Simulation summary

At the r²SCAN level, K2O [P-62m] shows a net spin moment of 0.00 μ_B/atom. At the r²SCAN level, B33 nitinol [#63] shows an unscreened Drude plasma energy of 3.02 eV, a minimum unscreened plasma energy over polarizations of 2.56 eV, a solar absorptivity of the opaque material of 42 %, a fraction of daylight transmitted by a 10-nm-thick film of 21 % and an average imaginary part of the interband relative permittivity (800–2500 nm) of 46. According to r²SCAN, Ga$_{2}$SbS$_{4}$ [#87] (biaxially strained by +2.4% in the (001) plane) has a lattice strain perpendicular to the (001) planes of -0.342 %. According to r²SCAN, diffusion of interstitial vanadium in θ-alumina [#12] (q = +3, unpaired electrons: 2) has a ΔE$_{m}$ ([0 1 0] direction) of 0.66 eV, a two-dimensional migration barrier ΔE$_{m}$ in the (1 0 0) plane (upper limit) of 1.34 eV and an E$_{m}$ (3D, upper bound) of 1.63 eV. According to r2SCAN+rVV10, C$_{4}$H$_{20}$N$_{18}$O$_{2}$ [#2] has an energy spacing of the two uppermost valence bands of 0.10 eV. According to r2SCAN+rVV10, SnCdSeTe [#186] has a frequency of the lowest Γ-point optical mode (negative values denote imaginary frequencies) of 14.99 1/cm. According to r²SCAN, Sr$_{2}$Ru$_{2}$Ge$_{2}$N [#12] has a Drude plasma frequency of 3.32 eV, an rms electron group velocity at E$_{F}$ of 4.73 ×10⁵ m/s, a ρ$_{0}$ × λ of 23.2 ×10⁻¹⁶ Ω m², an ω$_{p}$,min of 1.87 eV, a maximum plasma frequency of 4.63 eV and a resistivity scaling figure of merit ρλ for the best axis of 12.5 ×10⁻¹⁶ Ω m². At the r²SCAN level, Cs2NaPuF6 [Fm-3m] shows a net spin moment of 0.50 μ_B/atom. According to r²SCAN, barium indium tantalum oxide (Ba$_{4}$InTaO$_{8}$) [#65] has an average on-site force constant of Ba of 103 N/m, an average on-site force constant of In of 273 N/m, an average on-site force constant of Ta of 482 N/m and an average on-site force constant of O of 148 N/m. According to r²SCAN, a (20$\bar{1}$) slab of chromium arsenide (Cr$_{4}$As$_{3}$) [#8] (terminated by As over Cr) has an E$_{vac}$ − E$_{F}$ of 4.75 eV. At the r²SCAN level, W3Al [Cmcm] shows an absorptive part of the interband relative permittivity at 3 eV of 22 and an absorptive part of the interband relative permittivity at 5 eV of 14. At the r2SCAN+rVV10 level, SrAg2TeSe4 [Imma] shows a lightness in the CIE L*a*b* color space of 83, a CIELAB a* (+ red, − green) of 0.00, a CIELAB b* of -2 and a C* value in CIELAB color space of 2. At the PBEsol level, the Dy-Ag-Sn compound DyAgSn [#186] shows a density of 9.45 g/cm^3 and a total density of states (TDOS) at E$_{F}$ of 0.15 per eV per atom. According to r²SCAN, cesium hydrogen selenate [#14] (remark: without LO-TO splitting) has a highest Γ-point phonon frequency of 2898 1/cm. At the r2SCAN+rVV10 level, Cu$_{3}$NbSe$_{4}$(100) [P$\bar{4}$3m]/Si(100) [Fd$\bar{3}$m] shows a minimum distance across the interface d$_{min}$ of 2.42 Å. According to r²SCAN, D019 WIr$_{3}$ [#194] (remark: without LO-TO splitting) has a highest Γ-point phonon frequency of 198 1/cm. At the evGW0 from r2SCAN level, rubidium cadmium tin telluride (Rb$_{2}$CdSnTe$_{4}$) [#121] shows an evGW0 direct band gap of 2.54 eV. According to r²SCAN, rubidium osmium fluoride (Rb$_{2}$OsF$_{6}$) [#164] has a largest sphere-integrated spin magnetic moment of 0.99 μ_B. According to r²SCAN, thallium copper oxide (TlCu$_{2}$O$_{2}$) [#74] has a C$_{11}$ of 122 GPa, a C$_{12}$ of 26.0 GPa, a C$_{13}$ of 62.4 GPa, a C$_{22}$ of 81.0 GPa, a C$_{23}$ of 47.0 GPa and a C$_{33}$ of 100 GPa. At the r2SCAN with HSE06 band edges level, a C substitutional on Mg (C$_\text{Mg}$) in B1 magnesium oxide (growth conditions most conducive to defect formation) (remark: further charges may be stable) shows an E$_{form}$ at the VBM (q = +1) of 2.67 eV, an E$_{form}$ at the VBM (q = 0) of 6.59 eV, an E$_{form}$ at the VBM (q = -1) of 11.42 eV, an E$_{form}$ at the VBM (q = -2) of 16.11 eV and an E$_{form}$ at the VBM (q = -3) of 22.84 eV. At the r²SCAN level, the Zr-Fe-Al compound Zr$_{4}$Fe$_{3}$Al$_{16}$ [#123] shows a local magnetic moment on Zr of 0.00 μ_B. According to r2SCAN with HSE06 band edges, a Mg vacancy (V$_\text{Mg}$) in barium magnesium oxide (BaMgO$_{2}$) [#63] has a trap level E$_{t}$ − E$_{v}$ (2+/+) of 0.65 eV, a trap depth E$_{c}$ − E$_{t}$ (2+/+) of 4.04 eV, a trap level E$_{t}$ − E$_{v}$ (−/2−) of 1.58 eV and a trap depth E$_{c}$ − E$_{t}$ (−/2−) of 3.10 eV. According to r²SCAN, Tl$_{6}$TeO$_{12}$ [#148] (T = 300 K) has a lattice contribution to the thermal conductivity of 2.8 W/(m K), an isotopically pure lattice thermal conductivity of 2.8 W/(m K), a κ$_{L}$ at 100 nm grain size of 1.9 W/(m K), a thermal diffusivity due to phonons of 1.1 mm²/s, an isochoric volumetric heat capacity of 2.49 MJ/(m³ K) and a heat-capacity-weighted anharmonic phonon linewidth as a percentage of frequency of 3.5. According to r2SCAN+rVV10, CrPS4 [P-1] has an average Bader volume of Cr of 10.3 Å³, an average Bader volume of P of 9.9 Å³ and an average Bader volume of S of 27.5 Å³. At the r²SCAN level, potassium cadmium plutonium oxide (K$_{3}$CdPu$_{2}$O$_{9}$) [#164] shows a basal-plane hole effective mass of 6.0 m₀ and a hole eff. mass (c direction) of 12 m₀. At the r2SCAN+rVV10 level, Mo$_{5}$Si$_{3}$(101) [I4/mcm]/Sr$_{3}$P$_{2}$O$_{8}$(0001) [R$\bar{3}$m] (remark: this method failed a lab check: work of separation) shows an ideal work of separation (W$_{sep}$) of 1.12 J/m². According to r2SCAN+rVV10 with HSE06 band edges, W(100)/h-BN monolayer has a Schottky barrier Φ$_{n}$ of 1.893 eV and a Schottky barrier Φ$_{p}$ of 3.728 eV. According to r2SCAN+U shifted to the HSE06 gap, potassium titanium vanadium fluoride (KTiVF$_{6}$) [#15] has a RI at 589 nm (close to the ab-plane normal) of 1.44, a n (E ∥ b, λ = 589 nm) of 1.47 and a refractive index for 589 nm light polarised at an angle of 4° to the a-axis of 1.49. At the r²SCAN level, gold tin antimonide (Au$_{4}$SnSb) [#1] shows an enthalpy of formation of -0.01 eV per atom. According to r²SCAN, lanthanum rhodium bismuth antimonide (La$_{3}$Rh$_{4}$Bi$_{2}$Sb$_{2}$) [#164] has a DOS(E$_{F}$) of 0.49 per eV per atom. According to r²SCAN, the Ca-Pt-Al compound CaPt$_{6}$Al$_{12}$ [#166] has a shear modulus of 69.2 GPa, a Young's modulus E of 175 GPa, a Poisson's coefficient ν of 0.27, a density of 7.89 g/cm^3, a bulk modulus of elasticity of 126 GPa and a universal elastic anisotropy (A$_{U}$) of 0.24. According to vdW-DF, CsBrCl2 [P63/mmc] has an atomic volume of 52.1 Å³/atom.